Computed values

| crystal | symmetry | method | energy above the convex hull [meV atom⁻¹] | density of states at the Fermi level [per eV per atom] | Sommerfeld constant without mass enhancement [mJ/(mol K²)] | density [g/cm3] |
|---|---|---|---|---|---|---|
| Mg24Er5 | #217 | r2SCAN meta-GGA | 0.0 | 0.60 | 41.2 | 3.37 |